Lu₂S₂Te (space group Immm) by PBEsol (remark: doubtful) → electron band mass 0.56 mₑ
Cu₂OF₂ (space group Ibam) by r²SCAN (remark: has imaginary modes; without LO-TO splitting) → top zone-centre optical mode 638 cm⁻¹
barium indium gallium oxide (Ba₃InGa₂O₈) (space group C2/m) by r²SCAN → mh* (∥ b) 1.0 mₑ, hole band mass in a direction inclined at 7° to [100] 3.9 mₑ, mh* (7° from c*) 20 mₑ
melt-quenched amorphous hafnium zirconium aluminum oxide (Hf₀.₄₁Zr₀.₃₉Al₀.₂O₁.₉) by r²SCAN+rVV10 (remark: a learned potential made the glass; this method failed its lab check; its conductivities tend to be low) → harmonic (Allen-Feldman) thermal conductivity at 100 K 0.418 W m-1 K-1, harmonic (Allen-Feldman) thermal conductivity at 150 K 0.599 W m-1 K-1, harmonic (Allen-Feldman) thermal conductivity at 200 K 0.738 W m-1 K-1, harmonic (Allen-Feldman) thermal conductivity at 250 K 0.841 W m-1 K-1, harmonic (Allen-Feldman) thermal conductivity at 400 K 1.01 W m-1 K-1, harmonic (Allen-Feldman) thermal conductivity at 500 K 1.06 W m-1 K-1